Calculated properties

## rhombohedral Sr4VO6 (R-3c)
r2SCAN meta-GGA results
magnetic moment: 0.00 μB per formula unit

## Na2LiSnBr6 (R3)
r2SCAN+rVV10 results
magnetic moment: 0.00 μB per formula unit

## Ag2MnCl6 (P-31m)
r2SCAN+U results
magnetic moment: 3.00 μB per formula unit

## rhombohedral Ru2Ir2Co (R3m)
BLYP results
remark: another spin order may be lower
magnetic moment: 1.32 μB per formula unit

## KMo6Se2S10 (P-1)
revTPSS results
magnetic moment: 0.00 μB per formula unit

## tetragonal FeRu3Al4 (P4/mmm)
HSE06 hybrid DFT results
remark: another spin order may be lower
magnetic moment: 2.66 μB per formula unit

## tetragonal Ba2HfTiO6 (P4mm)
HSE06 hybrid DFT results
magnetic moment: 0.00 μB per formula unit

## cubic V3In (Pm-3n)
HSE06 hybrid DFT results
remark: other calculations of this phase find no net moment
magnetic moment: 2.02 μB per formula unit

## orthorhombic Sr3Ni4As4 (Immm)
r2SCAN meta-GGA results
magnetic moment: 0.00 μB per formula unit

## GdPd3 (Pm-3m)
DFT (PBEsol) results
remark: in its own antiferromagnetic order
magnetic moment: 0.00 μB per formula unit

## hexagonal Zr9B10N4 (P-6m2)
r2SCAN meta-GGA results
magnetic moment: 0.00 μB per formula unit

## orthorhombic Si2(CN2)N2 (Aea2)
r2SCAN+rVV10 results
magnetic moment: 0.00 μB per formula unit

## rhombohedral Hf2ON2 (R-3m)
HSE06 hybrid DFT results
magnetic moment: 0.00 μB per formula unit

## orthorhombic SrSm2BeO5 (Ama2)
r2SCAN meta-GGA results
remark: 4f moments left out
magnetic moment: 0.00 μB per formula unit

## cubic Fe13Si3 (Pm-3m)
r2SCAN meta-GGA results
magnetic moment: 31.14 μB per formula unit

## Ta3Ge (P42/n)
DFT-LDA results
magnetic moment: 0.00 μB per formula unit